First-principles data

When KH2PO3S [Cm] is calculated with LAK, the harmonic mean of the directional hole effective masses is 6.237 mₑ.
When Li2O4W [No. 227] is calculated with r2SCAN meta-GGA, the ΔE_f is -2.40 eV atom⁻¹. Measurements on Li2O4W (trigonal, R-3) find a formation enthalpy of -1604 kJ/mol, or -2.375 eV/atom.
When MgRu5Si4 [P4/mmm] is calculated with r2SCAN meta-GGA, the shortest Ru–Si distance is 2.42 Å and the shortest Mg–Ru distance is 2.73 Å.
When Ti2Mn4Ga3 [C2/m] is calculated with r2SCAN meta-GGA, the mean atoms-in-molecules (AIM) charge on Ti is 1.04 e, the mean atoms-in-molecules (AIM) charge on Mn is -0.01 e and the mean atoms-in-molecules (AIM) charge on Ga is -0.68 e.
We ran r2SCAN meta-GGA on the (1 1 0) NiP surface [No. 36] (top layer Ni, then P) and found that its work function Φ is 4.83 eV.
We ran PET-OMAD-S (machine-learned potential) on HfAuAl [F-43m] and found that its lowest zone-center optical phonon frequency (negative if imaginary) is 162.2 cm^-1.
When SbTe3 [No. 123] is calculated with r2SCAN+rVV10, the ΔE_f is 0.04 eV atom⁻¹.
We ran r2SCAN+D3(BJ)-ATM on CsO2Tl [No. 166] (biaxially strained by -0.75% in the (0001) plane) (remark: without LO-TO splitting) and found that its highest-frequency Γ mode without LO–TO splitting is 422 cm^-1.
We ran r2SCAN meta-GGA on Y2Co3Al9 [C2/c] and found that its shortest Co–Al distance is 2.47 Å and its shortest Y–Al distance is 2.95 Å.
We ran r2SCAN+U on WO(PO4) [Pna21] (remark: without LO-TO splitting) and found that its highest-frequency Γ mode without LO–TO splitting is 1258 cm^-1.
When Br8CeNaSn2 [No. 10] is calculated with r2SCAN+U, the depth of the opposite-spin VBM below the overall VBM is 0.16 eV and the energy separation between the spin-up and spin-down conduction band minima is 0.72 eV.
We ran r2SCAN meta-GGA on Sc2Zr3 [No. 166] and found that its Sc-site V_zz is -2.15 ×10²¹ V/m², its Sc-site field-gradient asymmetry parameter is 0.00, its Sc quadrupolar coupling constant C_Q (absolute value) is 11.4 MHz and its maximum scandium nuclear quadrupole resonance (NQR) frequency is 2.45 MHz.
We ran PET-OMAD-S+D3(BJ) (machine-learned potential) on AlGa2NP2 [No. 44] (remark: without LO-TO splitting) and found that its highest-frequency Γ mode without LO–TO splitting is 551 cm^-1.
When CuLuO2 [No. 194] is calculated with an optimally tuned hybrid with spin-orbit coupling, the calculated VBM–CBM gap is 4.61 eV.
We ran r2SCAN meta-GGA on CrCu3S4 [No. 215] and found that its ⟨V_Bader⟩(Cu) is 13.4 Å^3, its ⟨V_Bader⟩(Cr) is 9.4 Å^3 and its ⟨V_Bader⟩(S) is 26.6 Å^3.
We ran r2SCAN+rVV10 with HSE06 band edges on Zn3P2 (001) on MgSe (100) and found that its valence band offset of the film with respect to the substrate is 1.89 eV and its conduction band offset of the film with respect to the substrate is 0.527 eV.